Simulation summary

Task: estimate the r²SCAN result for CuPSe2Y4 (space group P2/m, monoclinic).
Answer: formation energy per atom -1.53 eV/atom

Q: What does vdW-DF3-opt2 give for HfMoSe4 (space group P-3m1, trigonal)?
A: The formation energy per atom is -0.86 eV/atom.

Task: estimate the r²SCAN result for GaMn2Zn (space group P4/mmm, tetragonal).
Answer: formation energy per atom -0.19 eV/atom

Q: What does r²SCAN give for Sr3AuPO2 (space group P3m1)?
A: The formation energy per atom is -2.07 eV/atom.